Simulation summary

When HgZnTe2 (P63mc) is calculated with MACE-MPA-0 (machine-learned potential), the cell volume is 266.2 Å³ and the number of formula units Z is 2.